Simulation summary

formula, space group, case, theory, remark, result
Zn4S2SeTe, I-4, -, LDA, -, elastic Debye temperature 301.1 K
Ta2BC, Cmcm, -, r2SCAN, -, density 14.09 g/cm³; energy above competing phases 45 meV/atom; states at Fermi level 0.32 per eV per atom
ZnAu4Sc5, P4/mmm, -, r2SCAN, -, unscreened plasma energy of free electrons 4.84 eV; least unscreened plasma energy over polarisations 3.93 eV; lowest plasmon 12.25 eV; plasmonic quality −ε1/ε2 at 633 nm 0.33; sunlight absorbed by an opaque piece 43 %; daylight through a 10 nm film 52 %
VZn2N3, Cmc2_1, -, r2SCAN+rVV10, -, largest acousto-optic figure of merit for longitudinal sound 1.85 10⁻¹⁵ s³/kg; largest Brillouin figure n⁷p²/ρv 264.9 10⁻⁹ m² s/kg; change of the mean refractive index with pressure 0.79 10⁻³ per GPa; largest stress-optic coefficient 11.3 per TPa
La3SbI3, I4_132, -, r2SCAN+rVV10, -, bulk modulus 32 GPa
Hg8S7Se, P3m1, -, Stillinger-Weber (force field), -, lowest optical phonon at the zone centre (negative if imaginary) 19.66 cm⁻¹
Ga3Y2Ge, Pmm2, -, r2SCAN, -, states at the Fermi level 0.29 per eV per atom
RhMn3S6, R-3, -, r2SCAN, "metallic, and in good metals electrons carry most of the heat", bulk over shear modulus 2.02; longitudinal sound speed 5.00 km/s; transverse sound speed 2.73 km/s; mean sound speed 3.04 km/s; Debye temperature 349 K; minimum lattice thermal conductivity 0.86 W/(m K)
Hf2Nd2O7, Fd-3m, -, r2SCAN, -, bulk modulus 181 GPa
Bi2CoRuO8, Cmmm, at 300 K, r2SCAN+U, -, lattice thermal conductivity 12 W/(m K); isotopically pure lattice thermal conductivity 12 W/(m K); lattice thermal conductivity in 100 nm grains 7.6 W/(m K); lattice thermal diffusivity 4.5 mm²/s; isochoric heat capacity 2.69 MJ/(m³ K); heat capacity weighted anharmonic linewidth percent of frequency 1.7
TiRh7, Fm-3m, -, vdW-DF3-opt1, -, lowest optical phonon at the zone centre (negative if imaginary) 119.5 cm⁻¹
RuCu2TlCl8, P-1, -, r2SCAN+rVV10, -, energy above hull 49 meV/atom; cohesive energy 3.17 eV/atom; density 4.14 g/cm³; formation energy with spin-orbit coupling -0.836 eV/atom